Computed values

Task: estimate the r²SCAN result for MnFe4Ga intermetallic (space group #2).
Answer: shear modulus 66.7 GPa, Young's modulus 172 GPa, Poisson ratio 0.29, density 7.70 g/cm³, hydrostatic bulk modulus 134 GPa and universal anisotropy index 3.5